## ScFe6Ge4 (R-3m, No. 166), silicon on the germanium site (Si(Ge)) (10-fold site), substitution level 1/16
r2SCAN results
remark: not the ground state
substitutional energy: -0.38 eV

## TaRhAl2 (P4/mmm), Ti substituting for Ta, 1 in 8
SevenNet-0 (machine-learned potential) results
remark: doubtful: it relaxed to a cell whose proportions differ from the given one's by over 8%
substitutional energy: -0.24 eV

## Pt5NiAs (Pmmm, No. 47), germanium on the arsenic site (Ge(As)), substitution level 1/4
HSE06 results
remark: doubtful: the run may have ended in a false, metastable or unconverged electronic or spin state
substitutional energy: -1.13 eV

## ZnGa2O4 (I41/amd, No. 141), silver on the gallium site (Ag(Ga)), substitution level 1/8
HSE06 results
remark: doubtful: it includes the strain energy of another functional's geometry
substitutional energy: 6.50 eV

## IrPd3Ge2Si2 (Pm, No. 6), tin on the germanium site (Sn(Ge)) (site 1 of 2), substitution level 1/8
r2SCAN results
substitutional energy: 0.31 eV

## EuZn11 (I41/amd), Au substituting for Zn (site 1 of 3), 1 in 22
PET-OMat-S (machine-learned potential) results
substitutional energy: -0.55 eV

## Cd5ZnSe5Te (P1, No. 1), arsenic on the selenium site (As(Se)) (site 2 of 5), substitution level 1/10
LAK results
remark: doubtful: it includes the strain energy of another functional's geometry
substitutional energy: 2.26 eV

## Ga2Al5P4As3 (R3m, No. 160), nitrogen on the phosphorus site (N(P)) (site 3 of 4), substitution level 1/16
HSE06 results
substitutional energy: 0.67 eV

## MgVI4 (R-3m, No. 166), barium on the magnesium site (Ba(Mg)), substitution level 1/4
r²SCAN+D3(BJ) results
substitutional energy: -1.14 eV

## MgZrRuRh (P4mm, No. 99), lithium on the magnesium site (Li(Mg)), substitution level 1/8
r²SCAN+rVV10 results
remark: doubtful: it includes the strain energy of another functional's geometry
substitutional energy: 1.11 eV

## Ta5Si3 (Fmmm, No. 69), antimony on the tantalum site (Sb(Ta)) (4-fold site), substitution level 1/20
r²SCAN+SOC results
remark: doubtful: it includes the strain energy of another functional's geometry
substitutional energy: 5.41 eV

## HfTi3As2P2 (P3m1), C substituting for P (next to 6 Ti), 1 in 8
PET-OMAD-S (machine-learned potential) results
substitutional energy: 1.23 eV